We ran r²SCAN on In2PdRh2Sc5 in P4/mbm and found that its E_hull is 111 meV atom⁻¹, its cohesion energy is 4.73 eV/atom, its electronic density of states at the Fermi level N(EF) is 0.64 per eV per atom, its bare electronic specific heat coefficient γ is 15.0 mJ/(mol K²) and its ρ is 6.30 g/cm3.
We ran r²SCAN on Eu2NaO3 in Immm and found that its E_hull is 0.0 meV atom⁻¹, its cohesion energy is 5.15 eV/atom, its electronic density of states at the Fermi level N(EF) is 1.01 per eV per atom, its bare electronic specific heat coefficient γ is 14.28 mJ/(mol K²) and its ρ is 6.85 g/cm3.
When Nb7Rh in R-3m is calculated with r²SCAN, the E_hull is 14 meV atom⁻¹, the cohesion energy is 6.47 eV/atom, the electronic density of states at the Fermi level N(EF) is 0.74 per eV per atom, the bare electronic specific heat coefficient γ is 13.92 mJ/(mol K²) and the ρ is 8.99 g/cm3.
We ran r²SCAN on Ba2Au3In4Ge in P-4m2 and found that its E_hull is 29 meV atom⁻¹, its cohesion energy is 3.38 eV/atom, its electronic density of states at the Fermi level N(EF) is 0.54 per eV per atom, its bare electronic specific heat coefficient γ is 12.8 mJ/(mol K²), its ρ is 8.79 g/cm3 and its DFT+SOC formation energy is -0.610 eV/atom.
When Y5Ru4In in P4/mmm is calculated with r²SCAN, the E_hull is 17 meV atom⁻¹, the cohesion energy is 5.21 eV/atom, the electronic density of states at the Fermi level N(EF) is 0.55 per eV per atom, the bare electronic specific heat coefficient γ is 12.9 mJ/(mol K²) and the ρ is 7.62 g/cm3.
We ran r²SCAN on AgPd3B in Pm-3m and found that its E_hull is 40 meV atom⁻¹, its cohesion energy is 4.45 eV/atom, its electronic density of states at the Fermi level N(EF) is 0.09 per eV per atom, its bare electronic specific heat coefficient γ is 1.05 mJ/(mol K²) and its ρ is 10.12 g/cm3.
When In2CuSe3S in P1 is calculated with r2SCAN+rVV10, the E_hull is 70 meV atom⁻¹, the cohesion energy is 3.45 eV/atom, the electronic density of states at the Fermi level N(EF) is 0.73 per eV per atom, the bare electronic specific heat coefficient γ is 12.04 mJ/(mol K²) and the ρ is 5.34 g/cm3.
When Pt6Rh2Ru in C2/m is calculated with r²SCAN, the E_hull is 24 meV atom⁻¹, the cohesion energy is 5.70 eV/atom, the electronic density of states at the Fermi level N(EF) is 1.45 per eV per atom, the bare electronic specific heat coefficient γ is 30.69 mJ/(mol K²), the ρ is 18.45 g/cm3 and the DFT+SOC formation energy is -0.006 eV/atom.
When ordered Nb3In0.5Ga0.5 in R-3 is calculated with r²SCAN, the E_hull is 48 meV atom⁻¹, the cohesion energy is 5.61 eV/atom, the electronic density of states at the Fermi level N(EF) is 1.26 per eV per atom, the bare electronic specific heat coefficient γ is 11.88 mJ/(mol K²) and the ρ is 8.58 g/cm3.
When Ga12Co6La in R-3m is calculated with r²SCAN, the E_hull is 100 meV atom⁻¹, the cohesion energy is 3.69 eV/atom, the electronic density of states at the Fermi level N(EF) is 0.39 per eV per atom, the bare electronic specific heat coefficient γ is 17.7 mJ/(mol K²) and the ρ is 7.72 g/cm3.
When Ni4SrAs2 in Cmmm is calculated with r²SCAN, the E_hull is 80 meV atom⁻¹, the cohesion energy is 4.20 eV/atom, the electronic density of states at the Fermi level N(EF) is 0.90 per eV per atom, the bare electronic specific heat coefficient γ is 14.84 mJ/(mol K²) and the ρ is 6.98 g/cm3.
We ran r²SCAN on PdPt2P in Cmcm and found that its E_hull is 34 meV atom⁻¹, its cohesion energy is 5.11 eV/atom, its electronic density of states at the Fermi level N(EF) is 0.30 per eV per atom, its bare electronic specific heat coefficient γ is 2.88 mJ/(mol K²), its ρ is 14.53 g/cm3 and its DFT+SOC formation energy is -0.370 eV/atom.
We ran r²SCAN on Zn13Au3 in Amm2 and found that its E_hull is 60 meV atom⁻¹, its cohesion energy is 1.91 eV/atom, its electronic density of states at the Fermi level N(EF) is 0.32 per eV per atom, its bare electronic specific heat coefficient γ is 12.2 mJ/(mol K²), its ρ is 10.12 g/cm3 and its DFT+SOC formation energy is -0.082 eV/atom.
When ZnAgCa2 in P21/m is calculated with r²SCAN, the E_hull is 12 meV atom⁻¹, the cohesion energy is 2.40 eV/atom, the electronic density of states at the Fermi level N(EF) is 0.65 per eV per atom, the bare electronic specific heat coefficient γ is 6.16 mJ/(mol K²) and the ρ is 3.96 g/cm3.
When AgCu5BaP2 in P4/mmm is calculated with r²SCAN, the E_hull is 17 meV atom⁻¹, the cohesion energy is 3.83 eV/atom, the electronic density of states at the Fermi level N(EF) is 0.21 per eV per atom, the bare electronic specific heat coefficient γ is 4.41 mJ/(mol K²) and the ρ is 6.88 g/cm3.
We ran r²SCAN on InRhCa2Ba in P4/mmm and found that its E_hull is 53 meV atom⁻¹, its cohesion energy is 3.21 eV/atom, its electronic density of states at the Fermi level N(EF) is 0.48 per eV per atom, its bare electronic specific heat coefficient γ is 5.60 mJ/(mol K²) and its ρ is 4.50 g/cm3.
We ran r²SCAN on Ga3Sr3Si2 in Cmcm and found that its E_hull is 54 meV atom⁻¹, its cohesion energy is 3.44 eV/atom, its electronic density of states at the Fermi level N(EF) is 0.33 per eV per atom, its bare electronic specific heat coefficient γ is 6.24 mJ/(mol K²) and its ρ is 4.28 g/cm3.
When Ca3Au4Ga7 in C2/m is calculated with r²SCAN, the E_hull is 23 meV atom⁻¹, the cohesion energy is 3.42 eV/atom, the electronic density of states at the Fermi level N(EF) is 0.33 per eV per atom, the bare electronic specific heat coefficient γ is 10.9 mJ/(mol K²), the ρ is 8.47 g/cm3 and the DFT+SOC formation energy is -0.593 eV/atom.
When CaNi4Ir2 in I4/mmm is calculated with r²SCAN, the E_hull is 102 meV atom⁻¹, the cohesion energy is 5.12 eV/atom, the electronic density of states at the Fermi level N(EF) is 0.69 per eV per atom, the bare electronic specific heat coefficient γ is 11.48 mJ/(mol K²), the ρ is 11.39 g/cm3 and the DFT+SOC formation energy is -0.139 eV/atom.
We ran r²SCAN on RuHf6N in P-1 and found that its E_hull is 94 meV atom⁻¹, its cohesion energy is 6.81 eV/atom, its electronic density of states at the Fermi level N(EF) is 0.45 per eV per atom, its bare electronic specific heat coefficient γ is 8.48 mJ/(mol K²), its ρ is 13.25 g/cm3 and its DFT+SOC formation energy is -0.656 eV/atom.
When CsNiNpSe3 in P21/m is calculated with r2SCAN+rVV10, the E_hull is 17 meV atom⁻¹, the cohesion energy is 4.42 eV/atom, the electronic density of states at the Fermi level N(EF) is 0.29 per eV per atom, the bare electronic specific heat coefficient γ is 4.02 mJ/(mol K²), the ρ is 6.03 g/cm3 and the DFT+SOC formation energy is -1.286 eV/atom.
When Sn4VMg in I4/mcm is calculated with r²SCAN, the E_hull is 85 meV atom⁻¹, the cohesion energy is 3.26 eV/atom, the electronic density of states at the Fermi level N(EF) is 0.39 per eV per atom, the bare electronic specific heat coefficient γ is 5.58 mJ/(mol K²), the ρ is 6.60 g/cm3 and the DFT+SOC formation energy is -0.022 eV/atom.
When GaIrNiSc in I-4m2 is calculated with r²SCAN, the E_hull is 64 meV atom⁻¹, the cohesion energy is 5.36 eV/atom, the electronic density of states at the Fermi level N(EF) is 0.31 per eV per atom, the bare electronic specific heat coefficient γ is 2.92 mJ/(mol K²), the ρ is 10.53 g/cm3 and the DFT+SOC formation energy is -0.690 eV/atom.
When SnMg3Sc4 in R-3m is calculated with r²SCAN, the E_hull is 31 meV atom⁻¹, the cohesion energy is 3.31 eV/atom, the electronic density of states at the Fermi level N(EF) is 0.68 per eV per atom, the bare electronic specific heat coefficient γ is 12.88 mJ/(mol K²), the ρ is 3.41 g/cm3 and the DFT+SOC formation energy is -0.245 eV/atom.
When Ca2Rh2AsP in Pmc21 is calculated with r²SCAN, the E_hull is 50 meV atom⁻¹, the cohesion energy is 4.62 eV/atom, the electronic density of states at the Fermi level N(EF) is 0.66 per eV per atom, the bare electronic specific heat coefficient γ is 9.36 mJ/(mol K²) and the ρ is 5.41 g/cm3.
When Ni3K5N3 in P-62m is calculated with r²SCAN, the E_hull is 0.0 meV atom⁻¹, the cohesion energy is 3.11 eV/atom, the electronic density of states at the Fermi level N(EF) is 0.27 per eV per atom, the bare electronic specific heat coefficient γ is 7.2 mJ/(mol K²) and the ρ is 2.88 g/cm3.
When Sn2Cu5S7 in Cc is calculated with r²SCAN, the E_hull is 11 meV atom⁻¹, the cohesion energy is 3.76 eV/atom, the electronic density of states at the Fermi level N(EF) is 0.38 per eV per atom, the bare electronic specific heat coefficient γ is 12.5 mJ/(mol K²), the ρ is 4.74 g/cm3 and the DFT+SOC formation energy is -0.426 eV/atom.
We ran r²SCAN on ZrTi2Zn3 in P4/mmm and found that its E_hull is 26 meV atom⁻¹, its cohesion energy is 3.50 eV/atom, its electronic density of states at the Fermi level N(EF) is 0.22 per eV per atom, its bare electronic specific heat coefficient γ is 3.12 mJ/(mol K²) and its ρ is 6.52 g/cm3.
We ran r²SCAN on AuAgTi in P4/nmm and found that its E_hull is 50 meV atom⁻¹, its cohesion energy is 3.93 eV/atom, its electronic density of states at the Fermi level N(EF) is 0.45 per eV per atom, its bare electronic specific heat coefficient γ is 3.21 mJ/(mol K²), its ρ is 11.48 g/cm3 and its DFT+SOC formation energy is -0.285 eV/atom.
We ran r²SCAN on Ti2Cr3Si in P63/mmc and found that its E_hull is 140 meV atom⁻¹, its cohesion energy is 4.30 eV/atom, its electronic density of states at the Fermi level N(EF) is 0.89 per eV per atom, its bare electronic specific heat coefficient γ is 12.54 mJ/(mol K²) and its ρ is 5.86 g/cm3.
When AlZnTi4O2 in P-6m2 is calculated with r²SCAN, the E_hull is 116 meV atom⁻¹, the cohesion energy is 5.19 eV/atom, the electronic density of states at the Fermi level N(EF) is 0.36 per eV per atom, the bare electronic specific heat coefficient γ is 6.80 mJ/(mol K²) and the ρ is 5.11 g/cm3.
We ran r²SCAN on Ga2Pt2MgSr in P-3m1 and found that its E_hull is 0.0 meV atom⁻¹, its cohesion energy is 4.31 eV/atom, its electronic density of states at the Fermi level N(EF) is 0.38 per eV per atom, its bare electronic specific heat coefficient γ is 5.40 mJ/(mol K²), its ρ is 8.80 g/cm3 and its DFT+SOC formation energy is -0.866 eV/atom.